r2SCAN+U gives monoclinic Sr4MoO6 (C2/c, No. 15) a constant-volume heat capacity at 50 K of 46 J/(mol K), a constant-volume heat capacity at 100 K of 117 J/(mol K), a constant-volume heat capacity at 200 K of 199 J/(mol K), a constant-volume heat capacity at 298 K of 233 J/(mol K), a constant-volume heat capacity at 600 K of 263 J/(mol K) and a constant-volume heat capacity at 1000 K of 270 J/(mol K).